{"compound": "intermetallic SrPd2Bi2", "space_group": "No. 129", "method": "r2SCAN+rVV10", "incompressibility [GPa]": 75}